We ran GGA-PBEsol on Mg2FeCl6 in Fm-3m (remark: doubtful) and found that its unit-cell volume is 709.2 Å³ and its number of atoms in the cell is 36.
We ran DFT-LDA on Li2CaGe in Fm-3m and found that its unit-cell volume is 268.6 Å³ and its number of atoms in the cell is 16.
We ran PET-OMat-S (machine-learned potential) on Nb6PdGa in Pm-3 and found that its unit-cell volume (8 atoms) is 140.5 Å³ and its volume per atom is 17.56 Å³.
When SnGeSeTe in P4mm is calculated with GGA-PBEsol, the unit-cell volume (4 atoms) is 107.8 Å³.